Computed values

| Formula | Symmetry | Case | Functional | E$_{vac}$ − E$_{CBM}$ [eV] |
|---|---|---|---|---|
| TiGeVO6 | P42nm | (110) surface, ending in 3 O over Ti2Ge2V2O6, from the bulk band edges | r2SCAN+U | 5.35 |